Simulation summary

vdW-DF2 run on CF₄ (perfluoromethane) [Fdd2] finished: volume of the conventional unit cell (40 atoms) = 517.3 Å³
r2SCAN+SOC run on intermetallic CaZn₂Al₂ [P4/nmm] finished: unit cell volume = 192.1 Å³, number of formula units Z = 2
r²SCAN run on La3SO3 [R-3] finished: unit cell volume (hexagonal axes, Z = 6) = 883.1 Å³
SevenNet-0 (machine-learned potential) run on BaSr2CaO4 [P4/mmm] finished: unit cell volume = 145.3 Å³, number of formula units Z = 1